At the HSE06 level, holes in zircon-type TmPO4 shows a maximum PF/τ at 300 K of 15 ×10¹⁰ W/(m K² s), a maximum PF/τ at 600 K of 48 ×10¹⁰ W/(m K² s) and a maximum PF/τ at 900 K of 67 ×10¹⁰ W/(m K² s). According to HSE06 with spin–orbit coupling, electrons in SeS2 (C2) has a (PF/τ)_max (300 K, abs(S) ≥ 100 μV/K) of 9.8 ×10¹⁰ W/(m K² s). According to HSE06 with spin–orbit coupling, holes in YIr4B4 (P42/n) has a maximum PF/τ at 300 K of 1.2 ×10¹⁰ W/(m K² s), a maximum PF/τ at 600 K of 1.5 ×10¹⁰ W/(m K² s) and a maximum PF/τ at 900 K of 2.1 ×10¹⁰ W/(m K² s). According to r2SCAN with spin–orbit coupling, holes in AgCu2PSe4 (I-42m) (remark: The undoped crystal's own electrons and holes change the coefficient by 10 μV/K or more up to 10¹⁸ per cm³ at 600 K and up to 10¹⁹ at 900 K, and the second set's often at heavier doping and lower temperature too. Those values, of which some even have their sign reversed, hang on the gap, and on giving electrons and holes the same relaxation time. r2SCAN usually makes a gap too narrow. HSE06 gives these bands a gap of 1.22 eV) has a maximum PF/τ at 300 K of 23 ×10¹⁰ W/(m K² s), a maximum PF/τ at 600 K of 56 ×10¹⁰ W/(m K² s) and a maximum PF/τ at 900 K of 74 ×10¹⁰ W/(m K² s). At the r2SCAN with spin–orbit coupling level, holes in Cu2HgGeSe2S2 (C2) (remark: The undoped crystal's own electrons and holes change the coefficient by 10 μV/K or more up to 10¹⁹ per cm³ at 300 K, up to 10²⁰ at 600 K and up to 10²⁰ at 900 K, and the second set's often at heavier doping and lower temperature too. Those values, of which some even have their sign reversed, hang on the gap, and on giving electrons and holes the same relaxation time. r2SCAN usually makes a gap too narrow. HSE06 gives these bands a gap of 0.74 eV) shows a (PF/τ)_max (300 K, abs(S) ≥ 100 μV/K) of 14 ×10¹⁰ W/(m K² s). At the r2SCAN with spin–orbit coupling level, electrons in TiNiSi-type TiPtGe (remark: The undoped crystal's own electrons and holes change the coefficient by 10 μV/K or more up to 10²⁰ per cm³ at 300 K, up to 10²¹ at 600 K and up to 10²¹ at 900 K, and the second set's often at heavier doping and lower temperature too. Those values, of which some even have their sign reversed, hang on the overlap, and on giving electrons and holes the same relaxation time. HSE06 gives these bands no gap) shows a maximum PF/τ at 300 K of 6.2 ×10¹⁰ W/(m K² s), a maximum PF/τ at 600 K of 9.4 ×10¹⁰ W/(m K² s) and a maximum PF/τ at 900 K of 4.5 ×10¹⁰ W/(m K² s). According to r2SCAN with spin–orbit coupling, holes in AgAuS (P21/m) (remark: The undoped crystal's own electrons and holes change the coefficient by 10 μV/K or more up to 10¹⁸ per cm³ at 600 K and up to 10¹⁹ at 900 K, and the second set's often at heavier doping and lower temperature too. Those values, of which some even have their sign reversed, hang on the gap, and on giving electrons and holes the same relaxation time. r2SCAN usually makes a gap too narrow. HSE06 gives these bands a gap of 0.75 eV) has a (PF/τ)_max (900 K, abs(S) ≥ 100 μV/K) of 36 ×10¹⁰ W/(m K² s). At the r2SCAN with spin–orbit coupling level, electrons in InGaS3 (Cmc21) shows a (PF/τ)_max (300 K, abs(S) ≥ 100 μV/K) of 1.9 ×10¹⁰ W/(m K² s) and a (PF/τ)_max (600 K, abs(S) ≥ 100 μV/K) of 21 ×10¹⁰ W/(m K² s). According to r2SCAN with spin–orbit coupling, holes in ThAu2Si2 (I4/mmm) (remark: The undoped crystal's own electrons and holes change the coefficient by 10 μV/K or more up to 10²¹ per cm³ at 300 K, up to 10²¹ at 600 K and up to 10²¹ at 900 K, and the second set's often at heavier doping and lower temperature too. Those values, of which some even have their sign reversed, hang on the overlap, and on giving electrons and holes the same relaxation time. r2SCAN can close a real gap) has a maximum PF/τ at 300 K of 0.48 ×10¹⁰ W/(m K² s), a maximum PF/τ at 600 K of 0.50 ×10¹⁰ W/(m K² s) and a maximum PF/τ at 900 K of 0.27 ×10¹⁰ W/(m K² s). According to HSE06 with spin–orbit coupling, holes in MgCd2S3 (Cmc21) has a maximum PF/τ at 300 K of 12 ×10¹⁰ W/(m K² s), a maximum PF/τ at 600 K of 33 ×10¹⁰ W/(m K² s) and a maximum PF/τ at 900 K of 50 ×10¹⁰ W/(m K² s). At the HSE06 with spin–orbit coupling level, holes in Ag2VO2(AsO4) (P-1) (remark: The holes are so heavy that they may hop rather than move in bands, which the calculation assumes) shows a maximum PF/τ at 300 K of 10 ×10¹⁰ W/(m K² s), a maximum PF/τ at 600 K of 13 ×10¹⁰ W/(m K² s) and a maximum PF/τ at 900 K of 14 ×10¹⁰ W/(m K² s). At the HSE06 with spin–orbit coupling level, electrons in ordered inverse spinel Mg2SnO4 (P4122) shows a maximum PF/τ at 300 K of 2.4 ×10¹⁰ W/(m K² s), a maximum PF/τ at 600 K of 6.8 ×10¹⁰ W/(m K² s) and a maximum PF/τ at 900 K of 12 ×10¹⁰ W/(m K² s). According to HSE06 with spin–orbit coupling, electrons in NaSr2IO6 (P21/c) has a maximum PF/τ at 300 K of 3.1 ×10¹⁰ W/(m K² s), a maximum PF/τ at 600 K of 8.3 ×10¹⁰ W/(m K² s) and a maximum PF/τ at 900 K of 15 ×10¹⁰ W/(m K² s). According to HSE06 with spin–orbit coupling, electrons in C2H4N8O2Rb2 (P21/c) (remark: The electrons are so heavy that they may hop rather than move in bands, which the calculation assumes) has a maximum PF/τ at 300 K of 5.9 ×10¹⁰ W/(m K² s), a maximum PF/τ at 600 K of 7.4 ×10¹⁰ W/(m K² s) and a maximum PF/τ at 900 K of 7.1 ×10¹⁰ W/(m K² s). At the HSE06 level, holes in TmAgSn (P63mc) shows a maximum PF/τ at 300 K of 0.20 ×10¹⁰ W/(m K² s), a maximum PF/τ at 600 K of 0.44 ×10¹⁰ W/(m K² s) and a maximum PF/τ at 900 K of 0.76 ×10¹⁰ W/(m K² s). According to HSE06 with spin–orbit coupling, holes in Ca3BiP (Pnma) has a maximum PF/τ at 300 K of 3.8 ×10¹⁰ W/(m K² s), a maximum PF/τ at 600 K of 11 ×10¹⁰ W/(m K² s) and a maximum PF/τ at 900 K of 15 ×10¹⁰ W/(m K² s). According to r2SCAN with spin–orbit coupling, electrons in BaGeOF4 (Pbcm) has a maximum PF/τ at 300 K of 3.2 ×10¹⁰ W/(m K² s), a maximum PF/τ at 600 K of 8.8 ×10¹⁰ W/(m K² s) and a maximum PF/τ at 900 K of 16 ×10¹⁰ W/(m K² s). At the r2SCAN with spin–orbit coupling level, electrons in AgF (P63/mmc) (remark: The undoped crystal's own electrons and holes change the coefficient by 10 μV/K or more up to 10¹⁹ per cm³ at 300 K, up to 10¹⁹ at 600 K and up to 10²⁰ at 900 K, and the second set's often at heavier doping and lower temperature too. Those values hang on the gap, and on giving electrons and holes the same relaxation time. r2SCAN usually makes a gap too narrow. HSE06 gives these bands a gap of 1.43 eV) shows a maximum PF/τ at 300 K of 2.6 ×10¹⁰ W/(m K² s), a maximum PF/τ at 600 K of 6.9 ×10¹⁰ W/(m K² s) and a maximum PF/τ at 900 K of 12 ×10¹⁰ W/(m K² s). At the HSE06 with spin–orbit coupling level, holes in gamma-Zr(H2PO4)(PO4)·2H2O (remark: The holes are so heavy that they may hop rather than move in bands, which the calculation assumes) shows a maximum PF/τ at 300 K of 8.8 ×10¹⁰ W/(m K² s), a maximum PF/τ at 600 K of 18 ×10¹⁰ W/(m K² s) and a maximum PF/τ at 900 K of 21 ×10¹⁰ W/(m K² s). According to r2SCAN with spin–orbit coupling, electrons in ordered CaSe0.75S0.25 (P4/mmm) has a maximum PF/τ at 300 K of 11 ×10¹⁰ W/(m K² s), a maximum PF/τ at 600 K of 29 ×10¹⁰ W/(m K² s) and a maximum PF/τ at 900 K of 53 ×10¹⁰ W/(m K² s). According to r2SCAN with spin–orbit coupling, electrons in ordered ZnSe0.8S0.2 (R3m) has a maximum PF/τ at 300 K of 1.5 ×10¹⁰ W/(m K² s), a maximum PF/τ at 600 K of 4.1 ×10¹⁰ W/(m K² s) and a maximum PF/τ at 900 K of 7.2 ×10¹⁰ W/(m K² s). At the HSE06 with spin–orbit coupling level, electrons in LaGaOS2 (Pbcm) shows a maximum PF/τ at 300 K of 3.4 ×10¹⁰ W/(m K² s), a maximum PF/τ at 600 K of 10 ×10¹⁰ W/(m K² s) and a maximum PF/τ at 900 K of 19 ×10¹⁰ W/(m K² s). According to r2SCAN with spin–orbit coupling, holes in TlC4O2F2 (P-1) has a maximum PF/τ at 300 K of 11 ×10¹⁰ W/(m K² s) and a maximum PF/τ at 900 K of 19 ×10¹⁰ W/(m K² s). According to r2SCAN with spin–orbit coupling, electrons in InF2 (C2/c) has a maximum PF/τ at 300 K of 3.1 ×10¹⁰ W/(m K² s), a maximum PF/τ at 600 K of 8.5 ×10¹⁰ W/(m K² s) and a maximum PF/τ at 900 K of 15 ×10¹⁰ W/(m K² s). At the r2SCAN with spin–orbit coupling level, electrons in Ho2O2(CN2) (P-3m1) shows a (PF/τ)_max (300 K, abs(S) ≥ 100 μV/K) of 3.7 ×10¹⁰ W/(m K² s) and a (PF/τ)_max (600 K, abs(S) ≥ 100 μV/K) of 13 ×10¹⁰ W/(m K² s). At the r2SCAN with spin–orbit coupling level, electrons in InAlN2 (Pmc21) shows a maximum PF/τ at 300 K of 1.8 ×10¹⁰ W/(m K² s), a maximum PF/τ at 600 K of 5.0 ×10¹⁰ W/(m K² s) and a maximum PF/τ at 900 K of 8.9 ×10¹⁰ W/(m K² s). According to HSE06 with spin–orbit coupling, electrons in orthorhombic BaSi2 has a maximum PF/τ at 300 K of 15 ×10¹⁰ W/(m K² s), a maximum PF/τ at 600 K of 35 ×10¹⁰ W/(m K² s) and a maximum PF/τ at 900 K of 47 ×10¹⁰ W/(m K² s). According to r2SCAN with spin–orbit coupling, holes in DyCuGe (P63mc) (remark: The undoped crystal's own electrons and holes change the coefficient by 10 μV/K or more up to 10²¹ per cm³ at 300 K, up to 10²¹ at 600 K and up to 10²¹ at 900 K, and the second set's often at heavier doping and lower temperature too. Those values, of which some even have their sign reversed, hang on the overlap, and on giving electrons and holes the same relaxation time. r2SCAN can close a real gap. In the DFT code and without spin-orbit coupling, HSE06 gives these bands no gap) has a maximum PF/τ at 300 K of 0.20 ×10¹⁰ W/(m K² s), a maximum PF/τ at 600 K of 0.51 ×10¹⁰ W/(m K² s) and a maximum PF/τ at 900 K of 0.65 ×10¹⁰ W/(m K² s). According to r2SCAN with spin–orbit coupling, holes in Ni2In-type SrF2 has a maximum PF/τ at 300 K of 17 ×10¹⁰ W/(m K² s), a maximum PF/τ at 600 K of 37 ×10¹⁰ W/(m K² s) and a maximum PF/τ at 900 K of 45 ×10¹⁰ W/(m K² s). According to HSE06 with spin–orbit coupling, holes in CdGaSbS (R3m) has a maximum PF/τ at 300 K of 3.5 ×10¹⁰ W/(m K² s), a maximum PF/τ at 600 K of 9.5 ×10¹⁰ W/(m K² s) and a maximum PF/τ at 900 K of 19 ×10¹⁰ W/(m K² s). At the HSE06 with spin–orbit coupling level, electrons in calcium-ferrite-type CaGa2O4 (Pnma) shows a maximum PF/τ at 300 K of 2.4 ×10¹⁰ W/(m K² s), a maximum PF/τ at 600 K of 6.5 ×10¹⁰ W/(m K² s) and a maximum PF/τ at 900 K of 12 ×10¹⁰ W/(m K² s). According to HSE06 with spin–orbit coupling, electrons in Ba2Cu2ThS5 (C2/m) has a maximum PF/τ at 300 K of 3.5 ×10¹⁰ W/(m K² s), a maximum PF/τ at 600 K of 9.4 ×10¹⁰ W/(m K² s) and a maximum PF/τ at 900 K of 15 ×10¹⁰ W/(m K² s).